Simulation summary

ordered Sc0.75Al0.25N (Pm-3m), at 20 gigapascals
functional: SOGGA11
calculated smallest direct gap: 0.405 eV

BiAs2InSe2Te4 (Pm), under biaxial strain of +3% in the (001) plane
functional: sX-LDA
calculated smallest direct gap: 0.484 eV

CsNS3 (R3m), on the lattice of FrNS3
functional: HSE06 hybrid DFT
calculated smallest direct gap: 0.895 eV

ordered Cs0.5Rb0.5Te (Pmc21), under biaxial strain of -2% in the (001) plane
functional: LMBJ
calculated smallest direct gap: 1.573 eV

Sc2S3 (Fddd), +0.8% uniaxial strain along [001]
functional: DFT-LDA
calculated smallest direct gap: 0.893 eV
experiment: unstrained Sc2S3 (Fddd): band gap 2.8 eV

Mg2Zn5S5Se2 (R3m)
functional: HSE06 hybrid DFT
calculated smallest direct gap: 2.847 eV

CsCaSbCl6 (P312), under biaxial strain of -0.5% in the (0001) plane
functional: HSE06 hybrid DFT
calculated smallest direct gap: 4.465 eV
median energy of the optical transitions: 9.150 eV
energy relative to the unstrained cell: 0.184 meV/atom
mean in-plane stress, positive in tension: -0.138 GPa

ordered Fr3SeI0.5Br0.5 (P-6m2), (0001)-plane biaxial strain: +2%, cell clamped out of plane
functional: HSE06 hybrid DFT
calculated smallest direct gap: 2.034 eV

ordered Sn0.75Ge0.25O2 (Pmmm), under biaxial strain of -1% in the (010) plane
functional: DFT-LDA
calculated smallest direct gap: 0.736 eV

Ga3Al2BN6 (P3m1)
functional: HSE06 hybrid DFT
calculated smallest direct gap: 3.895 eV

Al3B2N5 (R3m)
functional: HSE06 hybrid DFT
calculated smallest direct gap: 5.347 eV

C2H7ClN4O5 (P21/c)
functional: r2SCAN+D3(BJ)
calculated smallest direct gap: 5.554 eV